{"compound": "TlBeCl4", "space_group": "P-3", "method": "rev-vdW-DF2", "unit-cell volume (12 atoms) [Å³]": 285.0}